Within AMSET without the carriers' screening of phonons (r²SCAN's bands fitted to HSE06's, with spin-orbit coupling), α-GeTe (temperature: 900, bands: hse06, carriers: electrons, doping: 19) is found to have an intrinsic electron–polar-phonon scattering rate at 900 K of 49.3 per ps and a thermoelectric power from AMSET for 10¹⁹ electrons/cm³ at 900 K of -369 μV/K.
MgInGaO4 (space group R3m) was studied in r²SCAN, where its largest squared electromechanical coupling factor for thickness-shear vibration equals 4.2 %, its maximum e31,f equals 0.65 C/m² and its maximum energy harvesting figure of merit equals 4.4 GPa.